Calculated properties

- CuCo$_{3}$Sn$_{2}$S$_{8}$ in #44: r²SCAN elastic stiffness constant C$_{44}$ 58.3 GPa, elastic stiffness constant C$_{55}$ 58.8 GPa, elastic stiffness constant C$_{66}$ 35.7 GPa
- C5H11Cl3GaN in P-1: r²SCAN+rVV10 Ga NQCC (absolute value) 5.13 MHz, highest zero-field quadrupole resonance frequency of the Ga nuclei 2.69 MHz
- CdSnS$_{2}$ in #123: HSEsol minimum optical phonon frequency ω$_{min}$ at the Γ point (imaginary modes negative) 41.34 cm^-1
- NaCdCl3 in R-3: HSE06 calculated energy band gap 5.2 eV